r2SCAN run on orthorhombic PtCu3Au2 in Cmmm finished: heat of formation = -0.11 eV per atom